Simulation summary

| formula | symmetry | theory | volume [Å³ per atom] |
|---|---|---|---|
| La2MgP2 | P4/mbm, #127 | r2SCAN | 24.4 |